At the PBE level, Li13Sn2 (P-3m1) shows a cell volume (15 atoms) of 279.1 Å³ and a volume per atom of 18.61 Å³.